Within r2SCAN + spin-orbit coupling, holes in Li7VN4 [P42/nmc] is found to have a largest ratio of power factor to scattering time at 300 K of 5.1 ×10¹⁰ W/(m K² s), a largest ratio of power factor to scattering time at 600 K of 14 ×10¹⁰ W/(m K² s) and a largest ratio of power factor to scattering time at 900 K of 27 ×10¹⁰ W/(m K² s). Within DFT (r2SCAN), Al1 Pd6 Ti1 [P4/mmm, #123] is found to have an absorption cross section per unit volume of a small sphere in water from 400 to 700 nm of 10 μm²/μm³ and an absorption cross section per unit volume of a small sphere in water from 700 to 1350 nm of 2.8 μm²/μm³. La4 N4 Zr1 [R-3m, #166] was studied in r2SCAN+rVV10, where its area-normalized exfoliation energy equals 87.0 meV/Å², its energy cost per atom of exfoliating a layer equals 104 meV per atom, its exfoliation energy from a more stable stacking equals 92.1 meV/Å², its density of states D(EF) of the free-standing layer equals 0.40 per eV per atom and its monolayer work function equals 3.29 eV. Fe5 O7 [Cm, #8] was studied in r2SCAN+U, where its average Bader volume of Fe equals 7.8 Å3 and its average Bader volume of O equals 11.2 Å3. Within r2SCAN+rVV10, Yb2Se3 [Fddd] is found to have an imaginary part of the interband dielectric function at 0.5 eV of 28, an imaginary part of the interband dielectric function at 0.75 eV of 16, an imaginary part of the interband dielectric function at 1 eV of 9.4, an imaginary part of the interband dielectric function at 1.25 eV of 5.3 and an imaginary part of the interband dielectric function at 1.5 eV of 3.2. a-FeSi (atomic ratio Fe:Si = 55:45) was studied in DFT (r2SCAN) (remark: a learned potential made the glass; some cells are partly ordered; this method failed its lab check), where its lattice component of the thermal conductivity at 300 K equals 0.88 W/mK. Within hybrid DFT (HSE06), Ba3 O1 Se2 [P-3m1, #164] is found to have a calculated minimum direct energy gap of 2.985 eV. half-Heusler NbRhSn (+0.75% [111] uniaxial strain) was studied in evGW0@r2SCAN, where its calculated Eg equals 1.00 eV. Within DFT (PBEsol), Sc3 Y4 [I4/mmm, #139] (remark: without LO-TO splitting) is found to have a top zone-centre optical mode of 185 cm⁻¹. Cu1 F6 Li2 [Pnnm, #58] was studied in hybrid DFT (HSE06), where its calculated Eg equals 2.17 eV. Ba1 F5 Mo1 [P212121, #19] was studied in r2SCAN+U, where its average electron effective mass equals 4.70 mₑ. Bi1 Rb1 Sr1 [P4/nmm, #129] was studied in WC, where its V/N equals 46.6 Å³ per atom.